HSE12s run on Zr6C2N (P-31m, trigonal) finished: cell volume V (9 atoms) = 152.2 Å³
WC run on bct Sn (I4/mmm, tetragonal) finished: cell volume (2 atoms) = 52.54 Å³
MACE-MPA-0 (machine-learned potential) run on MgSiO3 (Ibam) finished: unit cell volume = 576.7 Å³, number of formula units Z = 8
r2SCAN meta-GGA run on CuSnGeO5 (C2/c, monoclinic) finished: conventional cell volume = 382.5 Å³, number of atoms in the cell = 32, volume per atom = 11.95 Å³
mBEEF run on WC (P63/mmc, hexagonal) finished: volume of the unit cell (8 atoms) = 82.09 Å³
r2SCAN+rVV10 run on CsK4LiSb2 (P63/mmc, hexagonal) finished: cell volume = 659.0 Å³, number of formula units Z = 2
optB88-vdW run on Sc3NiZn2 (Cmmm, orthorhombic) finished: unit cell volume = 206.8 Å³, number of formula units Z = 2
r2SCAN meta-GGA run on lucabindiite (KAs4O6Cl) finished: volume of the unit cell = 213.6 Å³, number of atoms in the cell = 12, volume per atom = 17.80 Å³
DFT-LDA run on Sc2O3 (P-3m1) finished: unit-cell volume = 52.63 Å³, number of formula units Z = 1
r2SCAN meta-GGA run on CrBeB (Pnma, orthorhombic) finished: unit cell volume (12 atoms) = 95.88 Å³
vdW-DF3-opt1 run on LiAgB2S4 (I-4, tetragonal) finished: cell volume V = 244.9 Å³, number of atoms in the cell = 16, volume per atom = 15.31 Å³
r2SCAN meta-GGA run on alpha-Li2ZnGeS4 finished: unit-cell volume (32 atoms) = 641.0 Å³
DFT (PBEsol) run on hexagonal CdSe finished: unit cell volume (Z = 2) = 113.0 Å³
r2SCAN meta-GGA run on zinc-blende ZnSe finished: unit cell volume (Z = 4) = 181.9 Å³
GFN1-xTB (tight binding) run on anatase TiO2 finished: unit-cell volume (12 atoms) = 122.1 Å³
r2SCAN+rVV10 run on LaLuO3 (P63/mmc, hexagonal) finished: conventional cell volume (10 atoms) = 159.8 Å³